Simulation summary

1. LaBiIn2O6 (P-3m1): DFT-PBEsol volume of the conventional unit cell (10 atoms) 153.0 Å³
2. LaBeB (P6̄m2, No. 187): DFT-r2SCAN unit cell volume (3 atoms) 49.68 Å³, volume per atom 16.56 Å³
3. GdLaN₂ (R3̄m, No. 166): DFT-PBEsol unit cell volume (hexagonal axes, 12 atoms) 197.6 Å³
4. MgZnSe2 (P63mc): LDA+U unit cell volume (8 atoms) 187.8 Å³
5. Mn₃Fe₃Ge₂ (P6̄m2, No. 187): DFT-PBEsol unit cell volume 91.30 Å³, number of atoms in the cell 8
6. CuCd (Pm3̄m, No. 221): DFT (LDA) volume of the conventional unit cell 29.31 Å³, number of formula units Z 1, volume per atom 14.65 Å³
7. Na₂LiTaO₄ (C2/c, No. 15): DFT-PBE conventional cell volume 364.5 Å³, number of formula units Z 4, volume per atom 11.39 Å³
8. CuBiSe₂ (R3̄m, No. 166): DFT-r2SCAN conventional cell volume (hexagonal axes) 269.1 Å³, number of formula units Z 3
9. LuBiO₄ (C2/c, No. 15): SevenNet-l3i5 (machine-learned potential) cell volume V (24 atoms) 312.5 Å³, volume per atom 13.02 Å³
10. CoTeBr (P3m1, No. 156): r²SCAN+rVV10 volume of the unit cell 70.38 Å³, number of atoms in the cell 3
11. PuRu₃C (Pm3̄m, No. 221): MS-PBEl conventional cell volume (Z = 1) 70.03 Å³, volume per atom 14.01 Å³
12. Al₃N₂As (P3m1, No. 156): DFT-HSE06 unit cell volume (Z = 2) 165.1 Å³
13. Hf2Ta4Co6Si (R-3m): DFT-r2SCAN conventional cell volume (hexagonal axes) 538.6 Å³, number of formula units Z 3
14. Ta₃Nb₄Ru₇ (P4mm, No. 99): PET-OMat-S (machine-learned potential) unit cell volume (Z = 1) 226.5 Å³
15. Ga5AlP6 (C222): PET-OMat-S (machine-learned potential) unit cell volume 500.8 Å³, number of formula units Z 2
16. Hf₂SiAs₂Te (P4̄m2, No. 115): DFT-r2SCAN unit cell volume (Z = 1) 119.5 Å³
17. Fe₂Cr₃S₈ (R3m, No. 160): DFT-PBEsol (remark: doubtful) cell volume V (hexagonal axes, Z = 3) 616.5 Å³
18. V₅Fe (Cmmm, No. 65): DFT-r2SCAN unit-cell volume (Z = 2) 150.6 Å³
19. AlGa2N3 (Cc): PET-OMat-S (machine-learned potential) unit-cell volume 272.9 Å³, number of formula units Z 4
20. Cs₂PbSnCl₆ (P4/m, No. 83): DFT-PBEsol unit-cell volume (10 atoms) 336.0 Å³
21. Ge₄SSeTe₂ (Pm, No. 6): rev-vdW-DF2 cell volume V 202.8 Å³, number of atoms in the cell 8
22. InAt (Fm3̄m, No. 225): DFT-HSE06 volume of the conventional unit cell (8 atoms) 360.8 Å³
23. MgAl₂Te₂S₂ (R3̄m, No. 166): DFT-r2SCAN unit cell volume (hexagonal axes, Z = 3) 565.5 Å³
24. Ni₅Al₃ (Pbam, No. 55): MACE-MPA-0 (machine-learned potential) volume of the unit cell (16 atoms) 186.4 Å³
25. Rb16Li7CuAl8H48 (C2/m): r²SCANh cell volume (Z = 2) 2314 Å³
26. SrSc2S3O (Cmc21): DFT-HSE06 unit cell volume (28 atoms) 548.1 Å³, volume per atom 19.57 Å³
27. Ta2S5 (Cmmm): MACE-MPA-0 (machine-learned potential) unit cell volume 347.8 Å³, number of atoms in the cell 14, volume per atom 24.84 Å³
28. PbSnTe₂ (Pmm2, No. 25): DFT (LDA) unit cell volume (Z = 1) 124.7 Å³, volume per atom 31.17 Å³
29. YBiO₃ (R3c, No. 161): DFT (LDA) unit cell volume (hexagonal axes, Z = 6) 450.6 Å³
30. (NO₂)NbF₆ (Cmmm, No. 65): r²SCAN+rVV10 unit cell volume (20 atoms) 259.6 Å³
31. MnFeC₂O₆ (R3̄, No. 148): DFT-PBE unit cell volume (hexagonal axes, 30 atoms) 306.5 Å³
32. Sc₃SbTe₃ (P2₁/m, No. 11): r²SCAN+rVV10 cell volume 401.1 Å³, number of atoms in the cell 14